## LaRh6Si4 [P-6m2]
r2SCAN results
unit-cell volume (11 atoms): 162.4 Å³

## YNbPd2Se5 [Amm2]
r2SCAN+rVV10 results
unit-cell volume: 3210 Å³
number of atoms in the cell: 144

## Mo2AlC MAX phase
HSE06 results
unit-cell volume (Z = 2): 104.2 Å³
volume per atom: 13.02 Å³

## RuNiSi2 [P21]
MACE-MPA-0 (machine-learned potential) results
unit-cell volume (Z = 2): 97.38 Å³

## zinc germanium phosphide [P-4m2]
r2SCAN results
unit-cell volume (Z = 1): 79.33 Å³
volume per atom: 19.83 Å³

## Nb4SnC2P [P-6m2]
SCAN results
unit-cell volume: 118.8 Å³
number of atoms in the cell: 8

## HfW4Si3C8 [P3m1]
r2SCAN results
unit-cell volume (Z = 1): 196.2 Å³

## ThTe3 [Cmcm]
optB88-vdW results
unit-cell volume: 520.6 Å³
number of formula units Z: 4
volume per atom: 32.54 Å³